Simulation summary

| formula | space group | functional | electron Frohlich coupling | electron polaron binding [meV] | electron polaron mass [m_e] | hole Frohlich coupling | mean longitudinal polar phonon [meV] |
|---|---|---|---|---|---|---|---|
| alpha-CsCl | Pm-3m | r2SCAN+rVV10 and r2SCAN | 4.23 | 92 | 1.7 | 8.06 | 21 |